We ran r²SCAN on cubic Be<sub>4</sub>SeO<sub>7</sub> (F-43m) (temperature: 300) and found that its κ<sub>L</sub> along the highest-κ direction at 300 K (r2SCAN, BTE) is 50.37 W/(m·K), its lattice contribution to the thermal conductivity at 300 K (directional average, single isotope per element, r2SCAN + BTE) is 51.64 W/(m·K), its four-phonon contribution to the total scattering rate of heat-carrying phonons at 300 K (BTE, r2SCAN) is 5.1 %, its κ-weighted median phonon MFP (r2SCAN, BTE, 300 K) is 109.0 nm, its κ<sub>L</sub> along a at 300 K (BTE, r2SCAN) is 50.37 W/(m·K) and its b-axis lattice thermal conductivity at 300 K from the Boltzmann transport equation with r2SCAN is 50.37 W/(m·K). We ran r²SCAN on orthorhombic PdGeS (Pca2<sub>1</sub>) and found that its κ<sub>L</sub> along the highest-κ direction at 300 K (r2SCAN, BTE) is 19.45 W/(m·K). We ran r²SCAN on trigonal Sc<sub>2</sub>In<sub>4</sub>O<sub>9</sub> (P-3c1) and found that its κ<sub>L</sub> along the highest-κ direction at 300 K (r2SCAN, BTE) is 10.42 W/(m·K) and its lattice thermal conductivity enhancement on isotopic purification at 300 K (r2SCAN) is 0.5 %. We ran r²SCAN on tetragonal SnGe<sub>2</sub>Si (I-42d) (temperature: 300) and found that its κ<sub>L</sub> along the highest-κ direction at 300 K (r2SCAN, BTE) is 30.07 W/(m·K), its lattice contribution to the thermal conductivity at 300 K (directional average, single isotope per element, r2SCAN + BTE) is 33.07 W/(m·K), its four-phonon contribution to the total scattering rate of heat-carrying phonons at 300 K (BTE, r2SCAN) is 9.0 %, its κ-weighted median phonon MFP (r2SCAN, BTE, 300 K) is 402.6 nm, its κ<sub>L</sub> along a at 300 K (BTE, r2SCAN) is 30.07 W/(m·K) and its b-axis lattice thermal conductivity at 300 K from the Boltzmann transport equation with r2SCAN is 30.07 W/(m·K). We ran r²SCAN on orthorhombic MgGa<sub>2</sub>GeN<sub>4</sub> (Pmn2<sub>1</sub>) (temperature: 300) and found that its κ<sub>L</sub> along the highest-κ direction at 300 K (r2SCAN, BTE) is 97.59 W/(m·K), its lattice contribution to the thermal conductivity at 300 K (directional average, single isotope per element, r2SCAN + BTE) is 100.36 W/(m·K), its four-phonon contribution to the total scattering rate of heat-carrying phonons at 300 K (BTE, r2SCAN) is 2.5 %, its κ-weighted median phonon MFP (r2SCAN, BTE, 300 K) is 470.3 nm, its κ<sub>L</sub> along a at 300 K (BTE, r2SCAN) is 92.17 W/(m·K) and its b-axis lattice thermal conductivity at 300 K from the Boltzmann transport equation with r2SCAN is 89.89 W/(m·K). We ran r²SCAN on orthorhombic Sn<sub>3</sub>GeO<sub>8</sub> (Cmmm) (temperature: 300) and found that its κ<sub>L</sub> along the highest-κ direction at 300 K (r2SCAN, BTE) is 36.33 W/(m·K), its lattice contribution to the thermal conductivity at 300 K (directional average, single isotope per element, r2SCAN + BTE) is 31.27 W/(m·K), its four-phonon contribution to the total scattering rate of heat-carrying phonons at 300 K (BTE, r2SCAN) is 3.7 %, its κ-weighted median phonon MFP (r2SCAN, BTE, 300 K) is 71.3 nm, its κ<sub>L</sub> along a at 300 K (BTE, r2SCAN) is 28.85 W/(m·K) and its b-axis lattice thermal conductivity at 300 K from the Boltzmann transport equation with r2SCAN is 24.77 W/(m·K).